First-principles data

Task: estimate the PET-OMAD-S (machine-learned potential) result for CdBr2 [I-42d].
Answer: volume of the conventional unit cell 413.3 Å³, number of formula units Z 4 and volume per atom 34.44 Å³

Task: estimate the DFT-r2SCAN result for CaHf2N2 [P3m1].
Answer: unit cell volume 76.20 Å³ and number of formula units Z 1

Q: What does DFT-HSE06 give for rhombohedral MgNi4O8 [R-3m]?
A: The conventional cell volume (hexagonal axes) is 404.0 Å³ and the number of atoms in the cell is 39.

Q: What does r²SCAN+rVV10 give for trigonal InGa3P4 [P3m1]?
A: The volume of the unit cell (8 atoms) is 171.0 Å³.

Task: estimate the DFT-r2SCAN result for tetragonal SrCu2O4 [I41/a].
Answer: cell volume V 335.4 Å³ and number of formula units Z 4

Q: What does DFT-r2SCAN give for trigonal K4Na5Lu9O18 [P31m]?
A: The unit cell volume (36 atoms) is 508.7 Å³.

Task: estimate the SevenNet-0 (machine-learned potential) result for Pd3Au2InSn2 [Pmm2].
Answer: unit cell volume (Z = 1) 153.5 Å³

Q: What does DFT-r2SCAN give for orthorhombic RhAsS [Pca21]?
A: The unit cell volume is 196.0 Å³ and the number of atoms in the cell is 12.

Q: What does HSE06+D3 give for orthorhombic ScHIBr [Cmc21]?
A: The volume of the unit cell (16 atoms) is 327.2 Å³ and the volume per atom is 20.45 Å³.

Task: estimate the DFT-r2SCAN result for orthorhombic Co3Pt [Pmmn].
Answer: volume of the unit cell (8 atoms) 95.92 Å³

Task: estimate the rev-vdW-DF2 result for monoclinic Y2Te3 [C2/m].
Answer: unit cell volume (Z = 4) 688.8 Å³

Task: estimate the SevenNet-l3i5 (machine-learned potential) result for tetragonal ScAlN2 [P4/mmm].
Answer: cell volume V 40.80 Å³ and number of formula units Z 1

Q: What does BLYP give for cubic ScN?
A: The conventional cell volume is 94.42 Å³ and the number of formula units Z is 4.

Q: What does PET-OMat-S (machine-learned potential) give for orthorhombic Fe2CoNi [Pmmm]?
A: The conventional cell volume is 45.03 Å³ and the number of formula units Z is 1.

Q: What does DFT (LDA) give for Co3Cu2 [Immm]?
A: The unit cell volume (10 atoms) is 103.6 Å³ and the volume per atom is 10.36 Å³.

Q: What does MACE-MPA-0 (machine-learned potential) give for rhombohedral Mg3ZnSe4 [R-3m]?
A: The unit cell volume (hexagonal axes) is 490.6 Å³ and the number of formula units Z is 3.

Task: estimate the r²SCAN+D3(BJ) result for trigonal W3ReS7Te [P3m1].
Answer: volume of the conventional unit cell 226.1 Å³ and number of formula units Z 1

Task: estimate the DFT-r2SCAN result for monoclinic Y3Co2Si4 [C2/m].
Answer: unit-cell volume 318.6 Å³ and number of atoms in the cell 18

Task: estimate the HSE12 result for monoclinic HgBr3 [C2] (remark: doubtful: it relaxed to a cell whose proportions differ from the given one's by over 8%).
Answer: unit cell volume (16 atoms) 674.9 Å³

Task: estimate the DFT-PBEsol result for rhombohedral Fe2Te3 [R-3].
Answer: volume of the unit cell (hexagonal axes) 597.3 Å³, number of atoms in the cell 30 and volume per atom 19.91 Å³

Q: What does DFT-PBEsol give for CoPtZnO4 [Imma]?
A: The unit-cell volume (28 atoms) is 305.8 Å³.

Q: What does DFT-r2SCAN give for trigonal NaSr2N [P-3m1]?
A: The unit cell volume (4 atoms) is 128.7 Å³ and the volume per atom is 32.18 Å³.

Task: estimate the DFT-r2SCAN result for tetragonal Sc4AsO4 [I4/m].
Answer: unit cell volume (Z = 2) 244.1 Å³

Q: What does PET-OMat-S (machine-learned potential) give for tetragonal MgTe3 [P-421m]?
A: The volume of the unit cell (8 atoms) is 283.9 Å³ and the volume per atom is 35.49 Å³.